Calculated properties

- Fe2KCsSi2O8 (P2_1): r2SCAN+U+rVV10 largest e33 over all crystal orientations 0.71 C m⁻², largest d33 over all crystal orientations 7.8 pC/N, largest shear piezoelectric strain constant 11.9 pC/N, hydrostatic piezoelectric coefficient dh 10.9 pC/N, minimum principal strain per unit electric field along the polar axis -2.6 pC/N, highest e31,f of a substrate-clamped film 0.47 C m⁻²
- NaSrSb (F-43m): r²SCAN largest e33 over all crystal orientations 0.23 C m⁻², largest d33 over all crystal orientations 8.5 pC/N, maximum piezoelectric voltage constant g33 99.7 mV m/N, largest shear piezoelectric strain constant 14.8 pC/N, hydrostatic piezoelectric coefficient dh 0.0 pC/N, maximum thickness-extensional electromechanical coupling k_t² 1.4 %